Computed values

compound; space group; method; cell volume (Z = 2) [Å³]
barium titanate; No. 194; PET-OMAD-S (machine-learned potential); 143.4